Simulation summary

## rhombohedral Li3MgNi4O8 [R-3m, rhombohedral]
PBE+U results
cell volume (hexagonal axes, 48 atoms): 428.2 Å³

## orthorhombic Bi4Te3O4 [Amm2, orthorhombic]
r²SCAN results
cell volume (22 atoms): 488.3 Å³
volume per atom: 22.20 Å³

## rhombohedral Hf2V3Cu [R-3m, rhombohedral]
GGA-PBEsol results
cell volume (hexagonal axes): 277.1 Å³
number of atoms in the cell: 18
volume per atom: 15.39 Å³

## B2 YZn [Pm-3m, cubic]
SevenNet-l3i5 (machine-learned potential) results
cell volume (2 atoms): 46.01 Å³
volume per atom: 23.00 Å³

## NiIrCu6 [P4/mmm]
PET-OMat-S (machine-learned potential) results
cell volume (8 atoms): 96.66 Å³

## orthorhombic HgPb3STe3 [Pmm2, orthorhombic]
PET-OMat-S (machine-learned potential) results
cell volume: 269.0 Å³
number of formula units Z: 1
volume per atom: 33.63 Å³

## orthorhombic YMg2 [Cmcm, orthorhombic]
r²SCAN results
cell volume: 1531 Å³
number of atoms in the cell: 60
volume per atom: 25.51 Å³

## CrCl2 [P-4m2]
r²SCAN+rVV10 results
cell volume: 72.36 Å³
number of formula units Z: 1

## orthorhombic indium monosulfide (InS) [Pnma, orthorhombic]
GGA-PBE results
cell volume (8 atoms): 193.7 Å³

## hexagonal Ni2InSb [P-6m2, hexagonal]
BLYP results
cell volume: 75.23 Å³
number of atoms in the cell: 4

## trigonal TiAgGa2 [P3m1, trigonal]
GGA-PBEsol results
cell volume: 66.20 Å³
number of atoms in the cell: 4

## trigonal SrYAu2Zn2 [P-3m1, trigonal]
BEEF-vdW results
cell volume: 143.3 Å³
number of atoms in the cell: 6

## orthorhombic CdBeSSe [Pmm2, orthorhombic]
r²SCAN results
cell volume (4 atoms): 83.43 Å³
volume per atom: 20.86 Å³

## orthorhombic SnBi2Te4 [Cccm, orthorhombic]
PET-OMAD-S (machine-learned potential) results
cell volume: 949.1 Å³
number of atoms in the cell: 28

## cubic RuCu2Ti [F-43m, cubic]
r²SCAN results
cell volume (16 atoms): 211.0 Å³

## trigonal Y3MgAl2 [P-3m1, trigonal]
r²SCAN+rVV10 results
cell volume (12 atoms): 291.0 Å³
volume per atom: 24.25 Å³